{"compound": "Pd2CuAu", "space_group": "R-3m", "method": "r²SCAN", "formation energy [eV per atom]": -0.1}
{"compound": "Sc4MoWO12", "space_group": "Amm2", "method": "DD-r²SCANH", "calculated band gap [eV]": 5.4}
{"compound": "Ba4PtTi2O10", "space_group": "Cmce", "method": "r²SCAN shifted to the HSE06 gap", "refractive index at long wavelengths": 2.10, "electronic permittivity": 4.42, "refractive index at 589 nm": 2.16, "birefringence at long wavelengths": 0.079, "birefringence at 589 nm": 0.086, "Abbe number": 27}
{"compound": "Sc2TiAlC", "space_group": "P4/mmm", "method": "GGA-PBEsol", "formation energy [eV per atom]": -0.6}